We ran DFT-r2SCAN on EuIrTlH6 in F-43m and found that its energy above the convex hull is 26 meV per atom, its energy of cohesion is 3.21 eV/atom, its density ρ is 7.92 g/cc and its formation enthalpy with spin-orbit coupling is -0.371 eV/atom.
We ran DFT-r2SCAN on Na2Rh12Si7 in P-6 and found that its calculated band gap Eg is 0.00 eV.
When MnWF6 in R-3 is calculated with DFT-PBEsol (remark: doubtful), the mean atomic volume is 15.6 Å^3/atom.
We ran DFT-PBEsol on In3GaSbAs3 in Amm2 (+1.2% (100) biaxial strain) and found that its lowest ω_opt(Γ) (< 0 if imaginary) is 41.21 cm-1.